Simulation summary

Calculations on Zr<sub>4</sub>RhCu [Cmmm] with PET-MAD-S 1.6 (machine-learned potential) yield a K<sub>0</sub> of 105 GPa.